DFT results

Formula	Symmetry	Functional	Result
Co<sub>7</sub>Zn	Fm-3m, no. 225	r²SCAN	interband ε2 (0.5 eV) 215; interband ε2 (0.75 eV) 63; interband ε2 (1 eV) 44; interband ε2 (1.25 eV) 26; interband ε2 (1.5 eV) 21; interband ε2 (2 eV) 16
Sr<sub>3</sub>TlBi<sub>2</sub>	Immm, no. 71	r2SCAN+rVV10	interband ε2 (0.5 eV) 2.4; interband ε2 (0.75 eV) 4.1; interband ε2 (1 eV) 3.6; interband ε2 (1.25 eV) 6.4; interband ε2 (1.5 eV) 9.1; interband ε2 (2 eV) 24
La2Pt7	R-3m	r²SCAN	interband ε2 (3 eV) 15; interband ε2 (5 eV) 7.9
Pd<sub>3</sub>Ag	I4/mmm, no. 139	r²SCAN	interband ε2 (3 eV) 10; interband ε2 (5 eV) 5.1
MgIrPtIn	F-43m, no. 216	r²SCAN	interband ε2 (0.5 eV) 59; interband ε2 (0.75 eV) 32; interband ε2 (1 eV) 27; interband ε2 (1.25 eV) 23; interband ε2 (1.5 eV) 20; interband ε2 (2 eV) 15
BaCuP	P-6m2	r²SCAN	interband ε2 (3 eV) 7.9; interband ε2 (5 eV) 6.5
Ca<sub>8</sub>PdGa<sub>2</sub>	C2/m, no. 12	r²SCAN	interband ε2 (3 eV) 5.8; interband ε2 (5 eV) 3.5
ScZn<sub>11</sub>Ge	C2/m, no. 12	r²SCAN	interband ε2 (3 eV) 22; interband ε2 (5 eV) 3.9
Li<sub>3</sub>ScCd<sub>4</sub>	P4/mmm, no. 123	r²SCAN	interband ε2 (3 eV) 7.3; interband ε2 (5 eV) 2.4
Sr<sub>2</sub>Zn<sub>3</sub>Ga<sub>4</sub>Al	P-4m2, no. 115	r²SCAN	interband ε2 (0.5 eV) 49; interband ε2 (0.75 eV) 26; interband ε2 (1 eV) 14; interband ε2 (1.25 eV) 13; interband ε2 (1.5 eV) 17; interband ε2 (2 eV) 22
SrRhIrB<sub>2</sub>	I-4m2, no. 119	r²SCAN	interband ε2 (0.5 eV) 69; interband ε2 (0.75 eV) 29; interband ε2 (1 eV) 20; interband ε2 (1.25 eV) 15; interband ε2 (1.5 eV) 11; interband ε2 (2 eV) 11
Sr<sub>4</sub>S<sub>3</sub>	R-3m, no. 166	r2SCAN+rVV10	interband ε2 (0.5 eV) 18; interband ε2 (0.75 eV) 7.1; interband ε2 (1 eV) 3.3; interband ε2 (1.25 eV) 2.3; interband ε2 (1.5 eV) 1.8; interband ε2 (2 eV) 1.4
MnRhIrAl	F-43m, no. 216	r²SCAN	interband ε2 (3 eV) 15; interband ε2 (5 eV) 9.0
MgPd4Zn2Ge	P4/mmm	r²SCAN	interband ε2 (3 eV) 7.5; interband ε2 (5 eV) 7.2
Ta<sub>5</sub>Si<sub>3</sub>B	P6<sub>3</sub>/mcm, no. 193	r²SCAN	interband ε2 (3 eV) 15; interband ε2 (5 eV) 11
Tm<sub>3</sub>Ni<sub>6</sub>Ga<sub>2</sub>	Im-3m, no. 229	r²SCAN	interband ε2 (3 eV) 10; interband ε2 (5 eV) 5.8
Sc<sub>8</sub>Ru<sub>2</sub>In	Imm2, no. 44	r²SCAN	interband ε2 (0.5 eV) 45; interband ε2 (0.75 eV) 34; interband ε2 (1 eV) 26; interband ε2 (1.25 eV) 23; interband ε2 (1.5 eV) 23; interband ε2 (2 eV) 22
LaCu<sub>2</sub>As<sub>2</sub>	P4/nmm, no. 129	r²SCAN	interband ε2 (3 eV) 15; interband ε2 (5 eV) 7.5
SmTl3	Pm-3m	r²SCAN	interband ε2 (0.5 eV) 111; interband ε2 (0.75 eV) 55; interband ε2 (1 eV) 40; interband ε2 (1.25 eV) 34; interband ε2 (1.5 eV) 28; interband ε2 (2 eV) 19
Y3Pd4Zn2	C2/m	r²SCAN	interband ε2 (3 eV) 10; interband ε2 (5 eV) 5.0
Ti<sub>6</sub>NbMn<sub>2</sub>	C2/m, no. 12	r²SCAN	interband ε2 (0.5 eV) 81; interband ε2 (0.75 eV) 48; interband ε2 (1 eV) 35; interband ε2 (1.25 eV) 31; interband ε2 (1.5 eV) 33; interband ε2 (2 eV) 29
VFe<sub>5</sub>Al<sub>2</sub>	I4/mmm, no. 139	r²SCAN	interband ε2 (3 eV) 19; interband ε2 (5 eV) 6.7
MgZnGe	Pnma, no. 62	r²SCAN	interband ε2 (3 eV) 40; interband ε2 (5 eV) 5.8
Ca<sub>2</sub>In<sub>5</sub>Bi<sub>5</sub>	C2/m, no. 12	r2SCAN+rVV10	interband ε2 (0.5 eV) 79; interband ε2 (0.75 eV) 66; interband ε2 (1 eV) 58; interband ε2 (1.25 eV) 43; interband ε2 (1.5 eV) 35; interband ε2 (2 eV) 26
TaNbRhAu	P4mm, no. 99	r²SCAN	interband ε2 (3 eV) 22; interband ε2 (5 eV) 12
CuAu<sub>6</sub>Ge	I4/mmm, no. 139	r²SCAN	interband ε2 (3 eV) 9.0; interband ε2 (5 eV) 5.6
SrAuSi<sub>2</sub>	P2<sub>1</sub>/m, no. 11	r²SCAN	interband ε2 (3 eV) 15; interband ε2 (5 eV) 6.6
Ba7Pd2In2	Cmmm	r²SCAN	interband ε2 (3 eV) 6.5; interband ε2 (5 eV) 3.8
BaPd<sub>5</sub>Ga<sub>2</sub>	Immm, no. 71	r²SCAN	interband ε2 (3 eV) 12; interband ε2 (5 eV) 4.0
Ca2RuPtN	P4/mmm	r²SCAN	interband ε2 (0.5 eV) 24; interband ε2 (0.75 eV) 29; interband ε2 (1 eV) 33; interband ε2 (1.25 eV) 18; interband ε2 (1.5 eV) 14; interband ε2 (2 eV) 6.9
BaMg<sub>4</sub>Ag<sub>2</sub>	R-3m, no. 166	r²SCAN	interband ε2 (0.5 eV) 53; interband ε2 (0.75 eV) 33; interband ε2 (1 eV) 24; interband ε2 (1.25 eV) 23; interband ε2 (1.5 eV) 24; interband ε2 (2 eV) 19
Y2NiC4	Ibam	r²SCAN	interband ε2 (3 eV) 9.2; interband ε2 (5 eV) 4.6